Simulation summary

## TiTaVC2 in R3m
PBEsol results
unit cell volume (hexagonal axes, 15 atoms): 170.1 Å³

## Zn₂SSe in Cm
PET-OMat-S (machine-learned potential) results
unit-cell volume (16 atoms): 350.2 Å³

## Li₂CdSnTe₄ in I-42m
SOGGA11 results
unit cell volume (16 atoms): 541.5 Å³
volume per atom: 33.84 Å³

## tetragonal BiOI in P4/nmm
r2SCAN+D3(BJ) results
volume of the conventional unit cell (6 atoms): 147.6 Å³

## ZrTiMo₂Si₂ in Pmn2₁
PBEsol results
volume of the conventional unit cell: 188.5 Å³
number of formula units Z: 2

## In₂PBr in Ima2
PBEsol results
volume of the unit cell: 425.1 Å³
number of formula units Z: 4

## Zr₃Nb₃C₂N₄ in P4mm
PBE results
unit cell volume: 139.7 Å³
number of atoms in the cell: 12
volume per atom: 11.64 Å³

## Li2WN2 in R3m
r2SCAN results
cell volume V (hexagonal axes, Z = 3): 180.0 Å³

## CaPd₂Cd in Fm-3m
PET-OMat-S (machine-learned potential) results
cell volume: 312.2 Å³
number of formula units Z: 4

## NaAg2SbTe4 in I-42m
PBEsol results
unit cell volume: 545.5 Å³
number of formula units Z: 2

## hexagonal ReB2 in P63/mmc
PET-OMAD-S (machine-learned potential) results
volume of the conventional unit cell (6 atoms): 53.81 Å³

## BaAg₂MnV₂O₈ in P-3
r2SCAN+U results
volume of the unit cell (Z = 1): 194.9 Å³

## MoRu5 in P-62m
PET-OMAD-S (machine-learned potential) results
volume of the unit cell: 81.69 Å³
number of atoms in the cell: 6

## Fe₃CoPtNi in P4mm
PBEsol results
conventional cell volume (Z = 1): 70.63 Å³
volume per atom: 11.77 Å³

## RuCuAl in P4/nmm
PET-MAD-S 1.6 (machine-learned potential) results
unit cell volume (Z = 2): 76.87 Å³

## high-pressure rhombohedral KO₃Cl
PBEsol results
cell volume V (hexagonal axes): 243.5 Å³
number of atoms in the cell: 15
volume per atom: 16.23 Å³

## K₃Br₂I in P-6m2
SevenNet-0 (machine-learned potential) results
conventional cell volume: 251.4 Å³
number of atoms in the cell: 6
volume per atom: 41.90 Å³

## Zn₄Sn₂SeTe₅ in P3m1
MACE-MPA-0 (machine-learned potential) results
unit-cell volume: 311.2 Å³
number of formula units Z: 1

## TlMnCl₃ in Pnma
r2SCAN+rVV10 results
unit cell volume (20 atoms): 488.8 Å³

## LaSF in Pnma
PET-OMat-S+D3(BJ) (machine-learned potential) results
unit-cell volume (12 atoms): 266.3 Å³
volume per atom: 22.19 Å³

## Mg₄Ag₅Sn in P4/mmm
r2SCAN+D3(BJ)-ATM results
unit-cell volume (10 atoms): 184.5 Å³

## CuAu-ordered Ga2SbAs in P-4m2
PBE+D3 results
unit cell volume: 107.3 Å³
number of atoms in the cell: 4

## TaRu in Cmmm
PET-OMat-S (machine-learned potential) results
unit cell volume (Z = 4): 128.1 Å³

## FeTiO₃ in Cmcm
r2SCAN+U results
unit cell volume: 295.8 Å³
number of atoms in the cell: 20
volume per atom: 14.79 Å³

## Ca2AgMg in P21/m
vdW-DF-cx results
volume of the conventional unit cell (Z = 2): 225.3 Å³

## Rb₂LiNF₆ in Fm-3m
PBEsol results
volume of the unit cell (40 atoms): 515.0 Å³

## GeRuSi in Pnma
BEEF-vdW results
unit cell volume (12 atoms): 181.5 Å³

## La₂NiO₄ in Cmce
r2SCAN results
unit-cell volume: 378.8 Å³
number of atoms in the cell: 28

## LaTi₂Ge₂ in I4/mmm
r2SCAN+rVV10 results
cell volume (10 atoms): 206.7 Å³

## body-centered cubic Ag
SCC-DFTB (tight binding) results
volume of the conventional unit cell: 38.60 Å³
number of atoms in the cell: 2
volume per atom: 19.30 Å³

## HgF2 in Fm-3m
r2SCAN+rVV10 results
unit cell volume (Z = 4): 168.6 Å³

## Ca₂IrGaO₆ in C2/m
MACE-MPA-0 (machine-learned potential) results
volume of the conventional unit cell (Z = 2): 234.3 Å³